Calculated properties

r2SCAN+rVV10 predicts that UPt$_{3}$Cs$_{2}$S$_{6}$ in Fmmm has an energy above hull of 0.0 meV/atom, a cohesive energy of 4.87 eV/atom, a density of 6.83 g/cm³ and a formation energy with spin-orbit coupling of -1.154 eV/atom.

r²SCAN predicts that NpLi$_{2}$NaCl$_{6}$ in R3 has an energy above hull of 44 meV/atom, a cohesive energy of 3.84 eV/atom, a density of 3.39 g/cm³ and a formation energy with spin-orbit coupling of -2.182 eV/atom.